According to GGA-PBEsol, ordered Sr₀.₂₅Ca₀.₇₅O (space group Pm3̄m) (under biaxial strain of +3% in the (001) plane) has a static εr of 36.5. At the PBEsol+U level, Ca3ReO6 (space group P21/c) shows a static εr of 24.4. According to r²SCAN, CuLuO₃ (space group Pnma) has a static εr of 17.7. According to GGA-PBEsol, YAsS₂ (space group Cm) (remark: doubtful) has a static εr of 15.0. At the GGA-PBEsol level, CaSc2SnO6 (space group R3) shows a static εr of 15.7. According to GGA-PBEsol, ordered AlAs₀.₈₇₅Sb₀.₁₂₅ (space group P4̄m2) (remark: doubtful) has a static εr of 11.9. In the lab, Li2GeO3 (Cmc21) shows a static permittivity of 9.5. According to PBE+D3, lithium metagermanate (space group Cmc2₁) has a static εr of 6.7. According to HSEsol, HgMg₂Te₃ (space group Imm2) has a static εr of 9.9. Experimentally, As2O3 (senarmontite type, Fd-3m) at ambient pressure has a static permittivity of 3.3. At the GGA-PBEsol level, As2O3 (space group P31c) (at 2.5 GPa) shows a static εr of 13.0. At the r²SCAN and r²SCAN+rVV10 level, CaLaAsSe (space group R3m) shows a static εr of 18.3. According to GGA-PBEsol, Hf₂N₂O (space group I4/mmm) has a static εr of 12.5. At the r²SCAN and r²SCAN+rVV10 level, actinium(III) chloride (space group P6₃/m) shows a static εr of 7.7.